{"compound": "amorphous In79Ga21 oxide", "method": "r2SCAN with HSE06's shift", "remark": "a learned potential made the glass", "index of refraction at 633 nm": 2.108}
{"compound": "W-Fe compound WFe3", "space_group": "#123", "method": "r2SCAN", "interband part of Im ε(ω) at a photon energy of 3 eV": 20, "interband part of Im ε(ω) at a photon energy of 5 eV": 11}